DFT results

glassy 51.2SiO<sub>2</sub>·14.4B<sub>2</sub>O<sub>3</sub>·23.8CaO·10.6Al<sub>2</sub>O<sub>3</sub>
functional: r2SCAN+rVV10
remark: a learned potential made the glass
average bond length d<sub>avg</sub>: 1.824 Å
formation energy E<sub>f</sub>: -2.993 eV atom⁻¹